| compound | symmetry | system | method | remark | result |
|---|---|---|---|---|---|
| Pt<sub>2</sub>IrV<sub>3</sub> | Imma, #74 | - | r²SCAN with spin–orbit coupling | - | magnetocrystalline anisotropy constant 3.04 MJ/m³; E<sub>MAE</sub> 0.53 meV per magnetic atom |
| ScGdS<sub>3</sub> | Pnma, #62 | - | PBE0 | in its own antiferromagnetic order | magnetic moment 0.00 μB per atom |
| CaPd4Ag | F-43m | - | r2SCAN meta-GGA | - | interband ε<sub>2</sub> at 3 eV 9.2; interband ε<sub>2</sub> at 5 eV 4.1 |
| orthorhombic lead difluoride | - | - | r2SCAN meta-GGA | - | effective mass of electrons 0.89 m_0 |
| Sr2ZnO3 | Pnma | F on O's site, site 4c at 0.17 0.25 0.77 | HSE06 hybrid DFT | further charges may be stable | ε(+1/0) − E<sub>v</sub> 4.27 eV; donor ionization energy (+1/0) 0.03 eV |
| CuSi<sub>23</sub>O<sub>48</sub> | C2, #5 | - | r2SCAN meta-GGA | the magnetic order is undecided | magnetic moment 0.04 μB per atom |
| cubic Ge (110)/tetragonal Ga<sub>2</sub>AsP (112) [zincblende (110)], lattice match 2 | - | - | r²SCAN+rVV10 with dielectric-dependent hybrid r²SCAN band edges | not checked against measurements | band offset VBM(Ge) − VBM(Ga<sub>2</sub>AsP) 0.88 eV |
| InRuLa<sub>2</sub>C | P4/mmm, #123 | - | r2SCAN meta-GGA | - | V/N 23.2 Å3/atom |
| W<sub>3</sub>CsCl<sub>9</sub> | P-3, #147 | absolute temperature 300 K | r²SCAN+U+rVV10 | - | frequency below which phonons contribute 50% of κ<sub>L</sub> 21 cm^-1; frequency below which phonons contribute 90% of κ<sub>L</sub> 53 cm^-1 |
| ZnNi<sub>2</sub>Fe<sub>2</sub>Ta | P-4m2, #115 | m/n superlattice, m = 2, n = 2 | mBEEF | - | magnetic moment 0.76 μB per atom |
| LaRh<sub>0.75</sub>Lu<sub>0.25</sub>O<sub>3</sub> | Pnma, #62 | substitutionally disordered alloy | HSE06 hybrid DFT | - | energy gap E<sub>g</sub> from the VBM to the CB valley at k ≈ (0.38, 0, 0.35) 2.48 eV; band gap to the lowest conduction band at (0.5, 0, 0.5) on the Brillouin zone boundary 2.49 eV |
| C16H24Cl4N2Pd | C2 | - | r²SCAN+rVV10 | - | convex hull distance ΔE<sub>hull</sub> 103 meV per atom; cohesive energy 4.46 eV per atom; mass density 1.65 g/cc |
| In<sub>5</sub>Rh<sub>2</sub>Ca | Immm, #71 | - | r2SCAN meta-GGA | - | (ρλ)_max (worst transport axis) 25.8 ×10⁻¹⁶ Ω m² |
| SiP<sub>2</sub>O<sub>7</sub> (silicon diphosphate) | P6<sub>3</sub>/m, #176 | - | DFT (PBEsol) | - | lowest zone-center optical phonon frequency (negative if imaginary) 94.71 cm^-1; average electronic part of the relative permittivity 2.635; static refractive index n(0) averaged over directions 1.623; Δn (n<sub>e</sub> − n<sub>o</sub>) 0.002 |
| alpha-beryllium dichloride | - | Mg<sub>Be</sub>, at the defect's most favorable μ limit | r²SCAN+rVV10 with HSE06 band edges | - | formation energy E<sub>f</sub> of the defect with charge +1 for a Fermi level at the top of the valence band -0.42 eV; formation energy E<sub>f</sub> of the defect with charge 0 for a Fermi level at the top of the valence band 0.76 eV; formation energy E<sub>f</sub> of the defect with charge -1 for a Fermi level at the top of the valence band 8.30 eV; formation energy E<sub>f</sub> of the defect with charge -2 for a Fermi level at the top of the valence band 16.55 eV |
| CoMgSrF<sub>6</sub> | P-31c, #163 | - | r²SCAN+U | - | one-dimensional rms displacement of Sr atoms at 298 K 0.095 Å; one-dimensional rms displacement of Mg atoms at 298 K 0.094 Å; one-dimensional rms displacement of Co atoms at 298 K 0.094 Å; one-dimensional rms displacement of F atoms at 298 K 0.123 Å |
| GaRuV | I4mm, #107 | - | vdW-DF2 | - | N(E) within ~0.2 eV of E<sub>F</sub> 0.516 states/eV per atom; average Fermi velocity 3.254 10⁵ m/s |
| Ta<sub>2</sub>La<sub>2</sub>CaN<sub>6</sub> | I4/mmm, #139 | - | HSE06 with spin–orbit coupling | - | intrinsic a-axis thermopower at 600 K -378 uV/K; intrinsic a-axis thermopower at 900 K -248 uV/K |
| ScY<sub>5</sub>N<sub>6</sub> | C2/m, #12 | - | r2SCAN meta-GGA | - | calculated largest eigenvalue gap in the neighborhood of the Fermi level 0.539 eV; calculated energy gap between occupied and unoccupied states 0.539 eV |
| tetragonal AgAlSe<sub>2</sub> (101)/chalcopyrite MgGeP<sub>2</sub> (101), lattice match 2 | - | - | HSE06 hybrid DFT | this method missed its lab check | band offset VBM(AgAlSe<sub>2</sub>) − VBM(MgGeP<sub>2</sub>) -0.38 eV; band offset CBM(AgAlSe<sub>2</sub>) − CBM(MgGeP<sub>2</sub>) -0.15 eV |
| AgPd<sub>3</sub>Ca<sub>2</sub> | P6<sub>3</sub>/mmc, #194 | - | r2SCAN meta-GGA | - | V<sub>zz</sub>(Ca) -0.47 ×10²¹ V/m²; EFG asymmetry (Ca) 0.00; magnitude of C<sub>Q</sub>(Ca) 0.463 MHz; maximum calcium nuclear quadrupole resonance (NQR) frequency 0.099 MHz; V<sub>zz</sub>(Pd) -10.4 ×10²¹ V/m²; EFG asymmetry (Pd) 0.12 |
| GaPtMnCr | F-43m, #216 | - | r2SCAN meta-GGA | - | magnetic moment 0.24 μB per atom |
| AlTi<sub>4</sub>O<sub>2</sub>S | P-6m2, #187 | - | DFT (PBEsol) | - | lowest zone-center optical phonon frequency (negative if imaginary) 115.6 cm^-1; phonon-limited in-plane resistivity ρ<sub>ab</sub> at 300 K 110.5 micro-ohm cm; c-axis electron-phonon resistivity at 300 K 117.6 micro-ohm cm; e-ph coupling constant 0.736; electronic mean free path ℓ at 300 K 2.110 nm |
| In<sub>5</sub>Ba<sub>2</sub>Ge<sub>3</sub> | P-4m2, #115 | - | r2SCAN meta-GGA | - | mean atoms-in-molecules (AIM) basin volume for Ba 28.9 Å^3; mean atoms-in-molecules (AIM) basin volume for In 28.5 Å^3; mean atoms-in-molecules (AIM) basin volume for Ge 26.0 Å^3 |